Calculations on cubic Nb3WO8 (Pm-3m, #221) (+0.8% uniaxial strain along [111]) with SevenNet-l3i5 (machine-learned potential) yield a lowest optical phonon at the zone centre (negative if imaginary) of -199.2 cm⁻¹.
With DFT-r2SCAN, we obtain for tetragonal BeAl2SiN4 (I-42m, #121) a lowest optical phonon at the zone centre (negative if imaginary) of 386.6 cm⁻¹, a mean lattice thermal conductivity at 300 K of 106.1 W/(m K), a lattice thermal conductivity across the c axis at 300 K of 101.2 W/(m K) and a mean lattice thermal conductivity at 300 K with a single isotope of each element of 107.3 W/(m K).
With DFT-r2SCAN, we obtain for W2IrNi (Pmm2) (-1.5% uniaxial strain along [100]) a lowest optical phonon at the zone centre (negative if imaginary) of 90.12 cm⁻¹.
With DFT-r2SCAN, we obtain for trigonal CaZn7O8 (P3m1, #156) a lowest optical phonon at the zone centre (negative if imaginary) of 84.03 cm⁻¹, a mean electronic relative permittivity of 4.152 and a long-wavelength refractive index (mean over directions) of 2.038.
With DFT-PBEsol, we obtain for rhombohedral ZnZrO3 (R-3, #148) (on the lattice of ZnTiO3) a lowest optical phonon at the zone centre (negative if imaginary) of 158.4 cm⁻¹, a mean electronic relative permittivity of 5.077, a long-wavelength refractive index (mean over directions) of 2.253 and a birefringence (extraordinary less ordinary index) of -0.127.
With DFT (LDA), we obtain for cubic WMo2Cr (F-43m, #216) (-2.25% biaxial strain in the (001) plane) a lowest optical phonon at the zone centre (negative if imaginary) of 180.8 cm⁻¹.
With PET-OMAD-S (machine-learned potential), we obtain for orthorhombic Y3Sc2InN6 (Cmmm, #65) a lowest optical phonon at the zone centre (negative if imaginary) of -43.63 cm⁻¹.
Calculations on rhombohedral Y6WO12 (R-3, #148) (-3% biaxial strain in the (11-20) plane) with DFT-r2SCAN yield a lowest optical phonon at the zone centre (negative if imaginary) of 106.4 cm⁻¹, a mean electronic relative permittivity of 4.257 and a long-wavelength refractive index (mean over directions) of 2.063.
With SevenNet-0 (machine-learned potential), we obtain for Li3Sb (Fm-3m) (+2.4% shear strain between [110] and [001]) a lowest optical phonon at the zone centre (negative if imaginary) of 141.0 cm⁻¹.
Calculations on CaBaSe2 (R-3m) with DFT-r2SCAN yield a lowest optical phonon at the zone centre (negative if imaginary) of 94.47 cm⁻¹, a mean lattice thermal conductivity at 300 K of 4.447 W/(m K), a lattice thermal conductivity across the c axis at 300 K of 4.474 W/(m K), a lattice thermal conductivity along the c axis at 300 K of 4.391 W/(m K) and a mean lattice thermal conductivity at 300 K with a single isotope of each element of 4.591 W/(m K).
Calculations on rhombohedral Al4PAsSb2 (R3m, #160) (+1.2% shear strain between [1-100] and [11-20]) with PET-MAD-S 1.6 (machine-learned potential) yield a lowest optical phonon at the zone centre (negative if imaginary) of 46.12 cm⁻¹.
Calculations on CaSb2SnO6 (R3) with DFT-PBEsol yield a lowest optical phonon at the zone centre (negative if imaginary) of 66.00 cm⁻¹, a mean electronic relative permittivity of 4.481, a long-wavelength refractive index (mean over directions) of 2.117 and a birefringence (extraordinary less ordinary index) of -0.078.
Calculations on cubic MgZrRu4 (F-43m, #216) with DFT (LDA) yield a lowest optical phonon at the zone centre (negative if imaginary) of 74.85 cm⁻¹.
Calculations on tetragonal Rb2In2PbSn (P4mm, #99) (+1.8% shear strain between [001] and [110]) with DFT-PBEsol yield a lowest optical phonon at the zone centre (negative if imaginary) of 31.41 cm⁻¹.
Calculations on Sn3Si5 (R3m) with MACE-MPA-0 (machine-learned potential) yield a lowest optical phonon at the zone centre (negative if imaginary) of 49.18 cm⁻¹.
Calculations on orthorhombic Ge3SiO8 (Pmmm, #47) with DFT-r2SCAN yield a lowest optical phonon at the zone centre (negative if imaginary) of 148.6 cm⁻¹, a mean lattice thermal conductivity at 300 K of 37.63 W/(m K) and a mean lattice thermal conductivity at 300 K with a single isotope of each element of 39.41 W/(m K).
With DFT-PBEsol, we obtain for tetragonal CdAs2 (I4122, #98) (-3% biaxial strain in the (110) plane) a lowest optical phonon at the zone centre (negative if imaginary) of 41.73 cm⁻¹.
With DFT-PBEsol, we obtain for LaLuCN2O2 (P3m1) a lowest optical phonon at the zone centre (negative if imaginary) of 91.26 cm⁻¹, a mean electronic relative permittivity of 4.308, a long-wavelength refractive index (mean over directions) of 2.075 and a birefringence (extraordinary less ordinary index) of 0.338.
Calculations on tetragonal LiHg2AlSe4 (I-4, #82) with PET-MAD-S 1.6+D3(BJ) (machine-learned potential) yield a lowest optical phonon at the zone centre (negative if imaginary) of 27.08 cm⁻¹.
Experimentally, CdS (phase not stated) has a thermal conductivity of 20 W/(m K) (along c, 300 K, impurities at least 1e16 cm-3). Experimentally, unstrained CdS (P63mc) has a thermal conductivity of 0.2 W/(cm K) (300 K). Experimentally, unstrained CdS (greenockite, P63mc) has a thermal conductivity of 14 W/(m K) (in the basal plane). Calculations on zinc-blende CdS (F-43m) (-1% uniaxial strain along [001]) with DFT-PBEsol yield a lowest optical phonon at the zone centre (negative if imaginary) of 231.3 cm⁻¹, a mean lattice thermal conductivity at 300 K of 15.47 W/(m K), a lattice thermal conductivity across the c axis at 300 K of 15.68 W/(m K), a lattice thermal conductivity along the c axis at 300 K of 15.07 W/(m K) and a mean lattice thermal conductivity at 300 K with a single isotope of each element of 16.31 W/(m K).
With DFT-HSE06, we obtain for Ti3Mn (Immm) a lowest optical phonon at the zone centre (negative if imaginary) of 84.88 cm⁻¹.
Calculations on tetragonal Mg2Y3Sc (P4/mmm, #123) with DFT-PBEsol yield a lowest optical phonon at the zone centre (negative if imaginary) of 69.82 cm⁻¹.
Calculations on hexagonal ZrS2 (P63mc, #186) (+1% uniaxial strain along [11-20]) with rVV10 yield a lowest optical phonon at the zone centre (negative if imaginary) of 22.53 cm⁻¹.
Calculations on hexagonal ScAl3C3 (P63/mmc, #194) with DFT-r2SCAN yield a lowest optical phonon at the zone centre (negative if imaginary) of 59.27 cm⁻¹.